r2SCAN run on Pu2Rh3Si (R-3m) finished: (ρλ)_max (worst transport axis) = 21.8 ×10⁻¹⁶ Ω m²
r2SCAN run on Hf₂PdAl₂ (P4/mbm) finished: (ρλ)_max (worst transport axis) = 40.7 ×10⁻¹⁶ Ω m²
r2SCAN run on La₂Ta₃Ge₄ (P2₁/c) finished: (ρλ)_max (worst transport axis) = 35.2 ×10⁻¹⁶ Ω m²
r2SCAN run on Ba₆Pt₂AgAu (R3) finished: (ρλ)_max (worst transport axis) = 65.9 ×10⁻¹⁶ Ω m²
r2SCAN run on MgPt₇Ge₂Bi₂ (I4/mmm) finished: (ρλ)_max (worst transport axis) = 32.4 ×10⁻¹⁶ Ω m²
r2SCAN run on Hf4Pd2In5 (P2/m) finished: (ρλ)_max (worst transport axis) = 34.1 ×10⁻¹⁶ Ω m²
r2SCAN run on LaY₂Ir₉ (R3̄m) finished: (ρλ)_max (worst transport axis) = 14.8 ×10⁻¹⁶ Ω m²
r2SCAN run on CaZnGa3 (I4mm) finished: (ρλ)_max (worst transport axis) = 54.5 ×10⁻¹⁶ Ω m²
r2SCAN run on CuAu4Al2 (R-3m) finished: (ρλ)_max (worst transport axis) = 20.4 ×10⁻¹⁶ Ω m²
r2SCAN run on Pd₁₂Ga₃Al (P4/mmm) finished: (ρλ)_max (worst transport axis) = 11.8 ×10⁻¹⁶ Ω m²
r2SCAN run on ScNiGe (Pnma) finished: (ρλ)_max (worst transport axis) = 30.7 ×10⁻¹⁶ Ω m²
r2SCAN run on Ca₃Ni₂Cu₂Sb₄ (P3̄m1) finished: (ρλ)_max (worst transport axis) = 364 ×10⁻¹⁶ Ω m²
r2SCAN run on HfRh₂Pd (P4/mmm) finished: (ρλ)_max (worst transport axis) = 9.17 ×10⁻¹⁶ Ω m²
r2SCAN run on Hf₅AlSn₂ (I4/mcm) finished: (ρλ)_max (worst transport axis) = 32.6 ×10⁻¹⁶ Ω m²
r2SCAN run on Fe4Co3 (R-3m) finished: (ρλ)_max (worst transport axis) = 11.4 ×10⁻¹⁶ Ω m², spin polarization of the current = 79 %
r2SCAN run on Y₅Ru₂ (C2/c) finished: (ρλ)_max (worst transport axis) = 42.3 ×10⁻¹⁶ Ω m²
r2SCAN run on Ca3Ga2Al9 (Immm) finished: (ρλ)_max (worst transport axis) = 24.5 ×10⁻¹⁶ Ω m²
r2SCAN run on YNbGa (P4/nmm) finished: (ρλ)_max (worst transport axis) = 77.4 ×10⁻¹⁶ Ω m²
r2SCAN run on Hf₅Co₄Ru (P4/mmm) finished: (ρλ)_max (worst transport axis) = 23.0 ×10⁻¹⁶ Ω m², spin polarization of the current = 51 %
r²SCAN+U run on In2Cr3O8 (C2/m) finished: (ρλ)_max (worst transport axis) = 210 ×10⁻¹⁶ Ω m²
r2SCAN run on YMg₃Rh (P2₁/m) finished: (ρλ)_max (worst transport axis) = 22.1 ×10⁻¹⁶ Ω m²
r2SCAN run on Ba₃AlSn₂O₉ (P3̄m1) finished: (ρλ)_max (worst transport axis) = 61.0 ×10⁻¹⁶ Ω m², spin polarization of the current = -99 %
r²SCAN+rVV10 run on La3CoTe (P63/m) finished: (ρλ)_max (worst transport axis) = 53.1 ×10⁻¹⁶ Ω m², spin polarization of the current = 22 %
r2SCAN run on SrMnRhP₂ (I4̄m2) finished: (ρλ)_max (worst transport axis) = 56.4 ×10⁻¹⁶ Ω m²